First-principles data

| crystal | space group | case | theory | result |
|---|---|---|---|---|
| ScRuH | Pmma | - | DFT (r2SCAN) | L* value 75; CIELAB a* 2; CIELAB b* (+ yellow, − blue) 4; CIELAB chroma C* 4 |
| HfTlLiF₆ | P3̄1c, trigonal | - | DFT (r2SCAN) | energy above the hull (EAH) 37 meV/atom; E_coh 5.11 eV atom⁻¹; theoretical density 5.48 g/cm3; spin-orbit-corrected formation energy per atom -3.382 eV atom⁻¹ |
| 4H-SiC | P63mc | - | DFT (r2SCAN) | maximum squared thickness-shear coupling factor 0.0 %; maximum e31,f 0.05 C/m²; maximum energy harvesting figure of merit 0 GPa |
| SmNa₃Br₆ | R3̄, rhombohedral | T = 300 K | r2SCAN+rVV10 | frequency below which phonons contribute 50% of κL in 100 nm grains 28 cm⁻¹; frequency below which phonons contribute 90% of κL in 100 nm grains 67 cm⁻¹ |